Simulation summary

Within r2SCAN+U, CuVF<sub>8</sub> (C2/m, #12) is found to have a density of 3.15 g/cm³ and a ΔE vs. competing phases of 15 meV per atom.
Within DFT (PBEsol), AgPb (P4/mmm, #123) is found to have a density of 11.44 g/cm³, an average nearest-neighbor distance ⟨d<sub>NN</sub>⟩ of 3.104 Å, a mean nearest-neighbour (NN) distance of lead for a coordination number of 12 of 3.222 Å and a mean nearest-neighbour (NN) distance of silver for a coordination number of 12 of 3.222 Å.
Within r2SCAN+rVV10, KMn<sub>2</sub>SbSe (C2/m, #12) is found to have a density of 4.41 g/cm³, a ΔE vs. competing phases of 16 meV per atom and a cohesive energy (E<sub>coh</sub>) of 3.42 eV atom⁻¹.
Cr<sub>2</sub>VWO<sub>8</sub> (C2/m, #12) was studied in PBE+U, where its density equals 6.11 g/cm³.
As measured, NaBr (Fm-3m) has a density of 3.2 g/cm³ (single crystal, 293 K) and a cohesive energy of 3.007 eV per atom. Within r2SCAN meta-GGA, B1 sodium bromide is found to have a density of 3.25 g/cm³ and a cohesive energy (E<sub>coh</sub>) of 3.01 eV atom⁻¹.
Within r2SCAN+rVV10, Cs<sub>2</sub>RbAuF<sub>6</sub> (I4/mmm, #139) is found to have a density of 5.14 g/cm³, a ΔE vs. competing phases of 35 meV per atom and a cohesive energy (E<sub>coh</sub>) of 3.48 eV atom⁻¹.
Li<sub>4</sub>V<sub>3</sub>O<sub>8</sub> (P4<sub>3</sub>32, #212) was studied in r2SCAN+U, where its density equals 3.66 g/cm³ and its ΔE vs. competing phases equals 69 meV per atom.
Rh<sub>4</sub>Cu<sub>2</sub>P<sub>3</sub> (P-3m1, #164) was studied in r2SCAN meta-GGA, where its density equals 8.48 g/cm³, its ΔE vs. competing phases equals 110 meV per atom, its cohesive energy (E<sub>coh</sub>) equals 4.93 eV atom⁻¹ and its DOS at the Fermi level equals 0.64 per eV per atom.
CaScSi (I4/mmm, #139) was studied in r2SCAN meta-GGA, where its density equals 2.56 g/cm³, its ΔE vs. competing phases equals 67 meV per atom, its cohesive energy (E<sub>coh</sub>) equals 4.18 eV atom⁻¹ and its DOS at the Fermi level equals 0.42 per eV per atom.
Within r2SCAN+rVV10, AcI2 (P-3m1) is found to have a density of 6.28 g/cm³, a ΔE vs. competing phases of 109 meV per atom, a cohesive energy (E<sub>coh</sub>) of 3.78 eV atom⁻¹ and a DOS at the Fermi level of 0.62 per eV per atom.
PbIF<sub>7</sub> (P-42<sub>1</sub>m, #113) was studied in DFT (PBE), where its density equals 4.40 g/cm³, its ΔE vs. competing phases equals 48 meV per atom and its cohesive energy (E<sub>coh</sub>) equals 3.17 eV atom⁻¹.
NaTi2SbO6 (R3) was studied in r2SCAN meta-GGA, where its density equals 4.71 g/cm³, its ΔE vs. competing phases equals 48 meV per atom and its cohesive energy (E<sub>coh</sub>) equals 5.62 eV atom⁻¹.
Ba2CuOsO6 (I4/mmm) was studied in r2SCAN meta-GGA, where its density equals 7.78 g/cm³, its ΔE vs. competing phases equals 10 meV per atom, its cohesive energy (E<sub>coh</sub>) equals 5.26 eV atom⁻¹ and its DOS at the Fermi level equals 0.60 per eV per atom.
cadmium hexafluorozirconate (R-3, #148) was studied in r2SCAN meta-GGA, where its density equals 3.90 g/cm³ and its cohesive energy (E<sub>coh</sub>) equals 4.94 eV atom⁻¹.
Within r2SCAN meta-GGA, LuMn<sub>6</sub>Sn<sub>6</sub> (P6/mmm, #191) is found to have a density of 8.17 g/cm³, a ΔE vs. competing phases of 0 meV per atom, a cohesive energy (E<sub>coh</sub>) of 3.49 eV atom⁻¹ and a DOS at the Fermi level of 0.51 per eV per atom.
Within DFT (PBE), Cs<sub>2</sub>AgTaS<sub>4</sub> (Fddd, #70) is found to have a density of 4.14 g/cm³, a ΔE vs. competing phases of 17 meV per atom and a cohesive energy (E<sub>coh</sub>) of 4.13 eV atom⁻¹.